At the WC level, B6P (R-3m) shows a cell volume V (hexagonal axes) of 365.3 Å³ and a number of formula units Z of 6.

At the optB88-vdW level, wurtzite MgTe (P63mc) shows a cell volume V (4 atoms) of 138.0 Å³ and a volume per atom of 34.51 Å³.

According to DFT-PBEsol, Sc2ZrAlC (P4/mmm) has a cell volume V of 89.06 Å³, a number of formula units Z of 1 and a volume per atom of 17.81 Å³.

At the r2SCAN+rVV10 level, BaTiF6 (R-3m) shows a cell volume V (hexagonal axes) of 336.5 Å³, a number of formula units Z of 3 and a volume per atom of 14.02 Å³.

According to DFT-PBE, H2TiTeO6 (R-3) has a cell volume V (hexagonal axes) of 260.5 Å³, a number of atoms in the cell of 30 and a volume per atom of 8.682 Å³.

At the DFT-PBEsol level, Be2PAt (I-42d) shows a cell volume V (16 atoms) of 324.2 Å³.

At the SevenNet-l3i5 (machine-learned potential) level, FeZn5 (R32) (remark: not the ground state) shows a cell volume V (hexagonal axes) of 252.3 Å³ and a number of formula units Z of 3.

At the r2SCAN+D3(BJ) level, LiNbO3-type ZnSnO3 (R3c) shows a cell volume V (hexagonal axes) of 334.3 Å³ and a number of atoms in the cell of 30.

According to r2SCAN+rVV10, RbNbMo2Se6 (P-62m) has a cell volume V of 261.2 Å³ and a number of atoms in the cell of 10.

At the DFT (r2SCAN) level, PrMg2 (Fd-3m) shows a cell volume V (24 atoms) of 662.6 Å³.

At the DFT (r2SCAN) level, Fe5NiGa2 (I4/mmm) shows a cell volume V of 191.6 Å³, a number of formula units Z of 2 and a volume per atom of 11.97 Å³.

According to DFT (r2SCAN), RaAgF6 (P-1) has a cell volume V (Z = 1) of 121.8 Å³ and a volume per atom of 15.23 Å³.

At the r2SCAN+U level, orthorhombic perovskite CeRhO3 shows a cell volume V of 246.6 Å³ and a number of atoms in the cell of 20.

According to DFT-PBEsol, YRuSi (P4/nmm) has a cell volume V (6 atoms) of 112.4 Å³ and a volume per atom of 18.74 Å³.

According to DFT (r2SCAN), Y3CHSe2 (R3m) has a cell volume V (hexagonal axes) of 393.3 Å³ and a number of formula units Z of 3.

At the DFT (r2SCAN) level, Ca9Fe2N8 (C2/m) shows a cell volume V (38 atoms) of 651.7 Å³.

According to BEEF-vdW, Pt2SeS (P4/mmm) has a cell volume V (4 atoms) of 71.12 Å³.

At the PET-OMat-S (machine-learned potential) level, CdZnAs4 (F222) shows a cell volume V of 586.9 Å³, a number of formula units Z of 4 and a volume per atom of 24.45 Å³.

At the DFT (r2SCAN) level, Ta4Ni (I4/m) shows a cell volume V of 166.7 Å³ and a number of atoms in the cell of 10.

At the DFT (r2SCAN) level, NaCeS2 (R-3m) shows a cell volume V (hexagonal axes) of 298.9 Å³ and a number of formula units Z of 3.

According to PET-MAD-S 1.6 (machine-learned potential), Y3Ru (Pnma) has a cell volume V (16 atoms) of 431.0 Å³ and a volume per atom of 26.94 Å³.

According to B1WC, MgTiN2 (R-3m) has a cell volume V (hexagonal axes) of 114.7 Å³, a number of atoms in the cell of 12 and a volume per atom of 9.557 Å³.

At the PET-OMat-S (machine-learned potential) level, CaSc2Cu3 (P4/mmm) shows a cell volume V of 112.6 Å³ and a number of formula units Z of 1.

At the BEEF-vdW level, Bi4As2TeSe3 (Cm) shows a cell volume V (20 atoms) of 624.3 Å³.